Simulation summary

At the r2SCAN level, TiV6Mo3 (P21/m, #11) shows a cell volume V (20 atoms) of 286.2 Å³.

According to r2SCAN, SrTi2Nb2O6 (P4/mmm, #123) has a unit cell volume of 134.3 Å³, a number of atoms in the cell of 11 and a volume per atom of 12.21 Å³.

At the SOGGA level, Cd2Ir2AlSn3 (Cm) shows a unit cell volume (Z = 2) of 310.3 Å³.

At the PBEsol level, Y4ZnAl3 (P4/mmm, #123) shows a volume of the conventional unit cell (Z = 1) of 179.9 Å³.